First-principles data

Hf₂Mn₃Co (No. 166)
functional: r2SCAN meta-GGA
total magnetic moment per formula unit: 8.01 μB